Computed values

Compound	Symmetry	Case	Functional	Result
rhombohedral scandium triiodide	R-3	-1.5% (0001) biaxial strain	DFT (LDA)	frequency of the lowest Γ-point optical mode (negative values denote imaginary frequencies) 46.97 cm⁻¹
YGaO2Te	P4mm	-	DFT (PBEsol)	frequency of the lowest Γ-point optical mode (negative values denote imaginary frequencies) 91.16 cm⁻¹
Sn5HgSe6	C2/m	-	DFT (PBEsol)	frequency of the lowest Γ-point optical mode (negative values denote imaginary frequencies) 33.65 cm⁻¹
WSi	P4/nmm	+2% uniaxial strain along [100], other dimensions held	hybrid DFT (HSE06)	frequency of the lowest Γ-point optical mode (negative values denote imaginary frequencies) 169.6 cm⁻¹
hexagonal CaAuSb	P6_3mc	-	SevenNet-l3i5 (machine-learned potential)	frequency of the lowest Γ-point optical mode (negative values denote imaginary frequencies) 49.05 cm⁻¹
InGa2Al2N5	Imm2	-	DFT (PBEsol)	frequency of the lowest Γ-point optical mode (negative values denote imaginary frequencies) 100.1 cm⁻¹; average high-frequency dielectric constant 5.876; κl,avg (300 K) 73.56 W/m-K; orientation-averaged phonon thermal conductivity at 300 K for isotopically pure material 77.74 W/m-K; n_avg (long-wavelength limit, mean over directions) 2.424
orthorhombic Y2Co2Cu	Immm	-	PET-OMat-S (machine-learned potential)	frequency of the lowest Γ-point optical mode (negative values denote imaginary frequencies) 106.6 cm⁻¹
tetragonal SrRhGe3	I4mm	pressurized to 5 GPa	SevenNet-0 (machine-learned potential)	frequency of the lowest Γ-point optical mode (negative values denote imaginary frequencies) 59.98 cm⁻¹
trigonal Co2ZnGe2	P-3m1	-	PET-OMat-S (machine-learned potential)	frequency of the lowest Γ-point optical mode (negative values denote imaginary frequencies) 126.3 cm⁻¹
monoclinic CCl3F3Si	C2/m	-	rVV10	frequency of the lowest Γ-point optical mode (negative values denote imaginary frequencies) 21.86 cm⁻¹
orthorhombic Ca2NiPtGa	Imm2	pressurized to 3 GPa	DFT (PBEsol)	frequency of the lowest Γ-point optical mode (negative values denote imaginary frequencies) 102.0 cm⁻¹
rhombohedral Zn5SSe3Te	R3m	-	SevenNet-l3i5 (machine-learned potential)	frequency of the lowest Γ-point optical mode (negative values denote imaginary frequencies) 27.55 cm⁻¹